Calculated properties

formula & space group & functional & λ$_{dip}$ (reflectance) [nm] & minimum reflectance of the dip [%] \\
\hline
Sc$_{4}$NiPd$_{3}$ & P4/mmm & r²SCAN & 450 & 26 \\
PrMg & Pm-3m & r²SCAN & 400 & 51 \\
V$_{3}$CrMn$_{2}$ & P4/mmm & r²SCAN & 670 & 48 \\
Ni$_{3}$AuGe$_{6}$ & R-3m & r²SCAN & 580 & 58 \\
NpRh$_{3}$ & Pm-3m & r²SCAN & 450 & 42 \\
La2PtAu & P21/m & r²SCAN & 480 & 33 \\
Y$_{3}$CuGa$_{3}$Si$_{2}$ & P-62m & r²SCAN & 500 & 51 \\
SrAu$_{2}$GaAl & P4/nmm & r²SCAN & 610 & 61 \\